Simulation summary

formula, space group, theory, result
Cu2HgO4, I41/amd, r2SCAN+D4, unit cell volume (28 atoms) 342.5 Å³
AgBi2, P6/mmm, SevenNet-l3i5 (machine-learned potential), unit cell volume (Z = 1) 87.29 Å³; volume per atom 29.10 Å³
Hf2TaC3, I4/mmm, DFT (PBEsol), unit cell volume (12 atoms) 141.4 Å³
Ti3Zn2Si, P4/mmm, PET-OMat-S (machine-learned potential), unit cell volume (6 atoms) 90.79 Å³; volume per atom 15.13 Å³
hcp Ti, -, MS2, unit cell volume 34.41 Å³; number of atoms in the cell 2
Y4ScAlO9, P21/c, DFT (PBEsol), unit cell volume (Z = 4) 835.0 Å³; volume per atom 13.92 Å³
BaSrPdMg, R3m, HSE06 hybrid DFT, "unit cell volume (hexagonal axes, Z = 3) 469.0 Å³"
Ba2PbUO6, Fm-3m, r2SCAN meta-GGA, unit cell volume (Z = 4) 719.8 Å³